Calculated properties

GeSbSe (Pnna), at 600 K; r²SCAN+rVV10; median speed (heat carriers along the best direction) 1.3 km/s; median lifetime (heat carriers along the best direction) 13 ps
Na2PtO2 (Immm), at T = 300 K; r2SCAN meta-GGA; median speed (heat carriers along the worst direction) 1.7 km/s; median lifetime (heat carriers along the worst direction) 20 ps
InS (Pnnm), at T = 600 K; r2SCAN meta-GGA; median speed (heat carriers along the best direction) 1.6 km/s; median lifetime (heat carriers along the best direction) 18 ps
InMoO4 (Cmmm), at T = 600 K; r²SCAN+U; median speed (heat carriers along the best direction) 3.3 km/s; median lifetime (heat carriers along the best direction) 1.6 ps
AuGeAs (C2), at T = 600 K; r2SCAN meta-GGA; median speed (heat carriers along the best direction) 1.5 km/s; median lifetime (heat carriers along the best direction) 32 ps
BaTa2O6 (Pbam), at T = 300 K; r2SCAN meta-GGA; median speed (heat carriers along the best direction) 3.0 km/s; median lifetime (heat carriers along the best direction) 2.1 ps
BiAsSe (Pnma), at T = 300 K; r²SCAN+rVV10; median speed (heat carriers along the worst direction) 1.0 km/s; median lifetime (heat carriers along the worst direction) 33 ps
CrVS3 (P2_1/m), at T = 300 K; r2SCAN meta-GGA; median speed (heat carriers along the best direction) 2.5 km/s; median lifetime (heat carriers along the best direction) 13 ps
La2(CN2)NCl (Cmmm), at T = 300 K; r2SCAN meta-GGA; median speed (heat carriers along the worst direction) 1.8 km/s; median lifetime (heat carriers along the worst direction) 13 ps
As2Se3 (P-1), at T = 300 K; r²SCAN+rVV10; median speed (heat carriers along the best direction) 1.0 km/s; median lifetime (heat carriers along the best direction) 7.0 ps
NaAlP2S6 (Fdd2), at T = 300 K; r2SCAN meta-GGA; median speed (heat carriers along the worst direction) 1.6 km/s; median lifetime (heat carriers along the worst direction) 8.9 ps
Ta2O5 (Pmmn), at T = 300 K; r2SCAN meta-GGA; median speed (heat carriers along the worst direction) 2.5 km/s; median lifetime (heat carriers along the worst direction) 4.3 ps
CaSmCuO3Cl (P4/nmm), at T = 300 K; r2SCAN meta-GGA; median speed (heat carriers along the best direction) 2.5 km/s; median lifetime (heat carriers along the best direction) 2.0 ps
orthorhombic SiAs2 (Pbam), at T = 600 K; r²SCAN+rVV10; median speed (heat carriers along the best direction) 2.0 km/s; median lifetime (heat carriers along the best direction) 15 ps
aeschynite-type CaTa2O6, at T = 600 K; r2SCAN meta-GGA; median speed (heat carriers along the worst direction) 1.9 km/s; median lifetime (heat carriers along the worst direction) 5.0 ps
SrCu2(BO3)2 (I-42m), at 300 K; r2SCAN meta-GGA; median speed (heat carriers) 2.5 km/s
Ca2ZnSnO5 (Cmc2_1), at T = 300 K; r2SCAN meta-GGA; median speed (heat carriers along the best direction) 2.6 km/s; median lifetime (heat carriers along the best direction) 3.0 ps
LiBeP (P4/nmm), at 300 K; r2SCAN meta-GGA; median speed (heat carriers along the best direction) 3.5 km/s; median lifetime (heat carriers along the best direction) 3.0 ps
MgAl2Se2S2 (R-3m), at 600 K; r²SCAN+rVV10; median speed (heat carriers along the worst direction) 1.7 km/s; median lifetime (heat carriers along the worst direction) 33 ps
Al2Se2S (Imm2), at T = 600 K; r²SCAN+rVV10; median speed (heat carriers along the worst direction) 1.7 km/s; median lifetime (heat carriers along the worst direction) 14 ps
WMoSe3S (P3m1), at T = 600 K; r²SCAN+rVV10; median speed (heat carriers along the best direction) 2.4 km/s; median lifetime (heat carriers along the best direction) 25 ps
GaGeAsSe (P3m1), at T = 300 K; r²SCAN+rVV10; median speed (heat carriers along the best direction) 1.9 km/s; median lifetime (heat carriers along the best direction) 40 ps
berlinite (AlPO4) (P3_121), at T = 600 K; r2SCAN meta-GGA; median speed (heat carriers) 2.7 km/s
Sr3P3N7 (P2/c), at T = 300 K; r2SCAN meta-GGA; median speed (heat carriers along the best direction) 2.4 km/s; median lifetime (heat carriers along the best direction) 8.2 ps